Calculated properties

formula	case	functional	Drude plasma energy (mean over directions) [eV]	resistivity times mean free path, ρλ (mean over directions) [10⁻¹⁶ Ω m²]	energy relative to the unstrained cell [meV/atom]	shear stress [GPa]
rutile O2Os	+3.6% shear deformation between [110] and [001]	DFT (PBEsol)	3.439	14.75	4.497	3.776